Within r2SCAN+rVV10, monoclinic Sn$_{3}$Se$_{2}$S$_{2}$ (space group C2/m, #12) is found to have a bulk modulus divided by modulus of rigidity of 1.85, a longitudinal wave velocity of 3.36 km/s, a S-wave velocity V$_{S}$ of 1.88 km/s, an average elastic wave velocity v$_{m}$ of 2.10 km/s, a Debye characteristic temperature of 212 K and a κ$_{min}$ of 0.46 W m⁻¹ K⁻¹.

RuIrZnGe (space group F-43m) was studied in DFT (r2SCAN) (remark: metallic, and in good metals electrons carry most of the heat), where its bulk modulus divided by modulus of rigidity equals 2.45, its longitudinal wave velocity equals 5.28 km/s, its S-wave velocity V$_{S}$ equals 2.71 km/s, its average elastic wave velocity v$_{m}$ equals 3.04 km/s, its Debye characteristic temperature equals 380 K and its κ$_{min}$ equals 1.1 W m⁻¹ K⁻¹.

Within DFT (r2SCAN), tetragonal La-Pd-Al compound La$_{5}$Pd$_{2}$Al (space group I4/mcm, #140) (remark: metallic, and in good metals electrons carry most of the heat) is found to have a bulk modulus divided by modulus of rigidity of 3.45, a longitudinal wave velocity of 3.11 km/s, a S-wave velocity V$_{S}$ of 1.42 km/s, an average elastic wave velocity v$_{m}$ of 1.61 km/s, a Debye characteristic temperature of 156 K and a κ$_{min}$ of 0.35 W m⁻¹ K⁻¹.

rhombohedral sodium strontium niobium oxide (NaSr$_{3}$NbO$_{6}$) (space group R$\bar{3}$c, #167) was studied in DFT (r2SCAN), where its bulk modulus divided by modulus of rigidity equals 1.77, its longitudinal wave velocity equals 6.00 km/s, its S-wave velocity V$_{S}$ equals 3.40 km/s, its average elastic wave velocity v$_{m}$ equals 3.78 km/s, its Debye characteristic temperature equals 461 K and its κ$_{min}$ equals 1.2 W m⁻¹ K⁻¹.